{"formula": "antiperovskite Sr₃SnO", "sg": "Pm3̄m", "xc": "DFT (PBEsol)", "conventional cell volume (Z = 1) [Å³]": 132.6}
{"formula": "AgInSeTe", "sg": "I2₁2₁2₁", "xc": "DFT (PBEsol)", "unit-cell volume [Å³]": 481.2, "number of formula units Z": 4}
{"formula": "pyrophanite (TiMnO₃)", "sg": "R3̄", "xc": "r2SCAN meta-GGA", "remark": "not the ground state", "unit-cell volume (hexagonal axes) [Å³]": 323.0, "number of formula units Z": 6}
{"formula": "MgTiB₄", "sg": "P6/mmm", "xc": "r2SCAN meta-GGA", "unit cell volume [Å³]": 54.42, "number of formula units Z": 1}
{"formula": "BeZn₃S₃Se", "sg": "R3m", "xc": "r2SCAN meta-GGA", "cell volume (hexagonal axes) [Å³]": 454.1, "number of formula units Z": 3, "volume per atom [Å³]": 18.92}
{"formula": "LaRuZn₂", "sg": "Cmcm", "xc": "r²SCAN+rVV10", "conventional cell volume (Z = 4) [Å³]": 309.1}
{"formula": "Mg₄Ni₆SiP", "sg": "R3̄m", "xc": "DFT (PBEsol)", "cell volume V (hexagonal axes, 36 atoms) [Å³]": 456.8}
{"formula": "Zn₂AlO₂N", "sg": "Cmc2₁", "xc": "r2SCAN meta-GGA", "unit cell volume [Å³]": 270.5, "number of atoms in the cell": 24}
{"formula": "LiPaMoO₄", "sg": "C2/m", "xc": "r²SCAN+U", "unit cell volume (28 atoms) [Å³]": 358.7}
{"formula": "PbBiO₂I (lead bismuth oxyiodide)", "sg": "I4mm", "xc": "AM05", "unit-cell volume (10 atoms) [Å³]": 222.9}
{"formula": "Al₃PAsSb", "sg": "P3m1", "xc": "PET-OMat-S (machine-learned potential)", "unit cell volume [Å³]": 148.1, "number of atoms in the cell": 6}
{"formula": "LaCo₉Si₄", "sg": "I4/mcm", "xc": "DFT (PBE)", "unit cell volume [Å³]": 692.7, "number of formula units Z": 4}
{"formula": "InGaAlN₃", "sg": "P3m1", "xc": "rSCAN", "unit cell volume (Z = 2) [Å³]": 148.6}
{"formula": "Y₂Fe₃Ru", "sg": "R3̄m", "xc": "r2SCAN meta-GGA", "volume of the conventional unit cell (hexagonal axes) [Å³]": 307.6, "number of formula units Z": 3, "volume per atom [Å³]": 17.09}
{"formula": "YPd₂Si₂", "sg": "I4/mmm", "xc": "DFT-LDA", "conventional cell volume [Å³]": 162.7, "number of formula units Z": 2}
{"formula": "ordered GaSe₀.₅S₀.₅", "sg": "P2₁/m", "xc": "HSE06+D3", "volume of the unit cell (8 atoms) [Å³]": 191.1, "volume per atom [Å³]": 23.89}